Calculated properties

cubic ZrVCl6 (space group Fm-3m, cubic) by r2SCAN (remark: not the ground state) => total spin moment 3.00 μB per formula unit
Ta2Ti3C2N3 (space group P-6m2) by vdW-DF-cx => magnetic moment 0.41 μB/formula unit
rhombohedral Mg4Pd3Cu (space group R-3m, rhombohedral) by r2SCAN => total magnetic moment 0.00 μB/formula unit
spinel MgRh2O4 by PBE => magnetic moment 0.00 μB/formula unit
tetragonal MnGaGe (space group P4/nmm, tetragonal) by PBE (remark: doubtful; other calculations of this phase find no net moment) => M_tot per f.u. 1.87 μB
hexagonal Ba2Ge (space group P-62m, hexagonal) by r2SCAN+rVV10 => magnetic moment 0.00 μB per formula unit
monoclinic K2Pd3P2 (space group P21/c, monoclinic) by r2SCAN => net magnetic moment 0.00 μB per formula unit
trigonal SrIr2O6 (space group P-31m, trigonal) by HSE06 (remark: other calculations of this phase find no net moment) => magnetic moment per formula unit 4.00 μB
triclinic La8Sc7GaO24 (space group P-1, triclinic) by HSE06 => net magnetic moment 0.00 μB/formula unit
trigonal RbLiMg2Te3 (space group P3m1, trigonal) by r2SCAN+rVV10 => magnetic moment per formula unit 0.00 μB
tetragonal Pt2CoGa (space group P4/mmm, tetragonal) by r2SCAN => magnetic moment 0.00 μB/formula unit
Y5Sn3Se (space group P63/mcm) by r2SCAN => total magnetic moment 0.28 μB per formula unit
orthorhombic Sr2MoH2 (space group Fmmm, orthorhombic) by optB86b-vdW+SOC (remark: another spin order may be lower) => total magnetic moment 4.04 μB per formula unit
CaCoCrO4 (space group Pnma) by r2SCAN => magnetic moment 0.00 μB per formula unit
hexagonal ErV2 (space group P6/mmm, hexagonal) by r2SCAN (remark: another spin order may be lower) => magnetic moment per formula unit 2.98 μB
orthorhombic GeH4 (space group P212121, orthorhombic) by r2SCAN+rVV10 => total magnetic moment 0.00 μB/formula unit
orthorhombic Fe2Co3Ir7 (space group Cmmm, orthorhombic) by r2SCAN (remark: another spin order may be lower) => magnetic moment per formula unit 11.73 μB
NdBiTe (space group P4/nmm) by PBEsol+U+SOC (remark: other calculations of this phase find no net moment) => total spin moment 2.97 μB/formula unit
K2O2 (space group P63/mmc) by PBE => magnetic moment 0.00 μB per formula unit
rhombohedral Fe5Zn3 (space group R-3m, rhombohedral) by r2SCAN => total spin moment per formula unit 12.81 μB
tetragonal YNi2B2C (space group I4/mmm, tetragonal) by PBE => magnetic moment 0.00 μB per formula unit
α-SnO (space group P4/nmm) by r2SCAN+rVV10 => total magnetic moment 0.00 μB per formula unit
rhombohedral VSnO2 (space group R-3m, rhombohedral) by r2SCAN (remark: other calculations of this phase find no net moment) => magnetic moment per formula unit 1.9 μB
CaTeO3 (space group P41) by r2SCAN => magnetic moment per formula unit 0.00 μB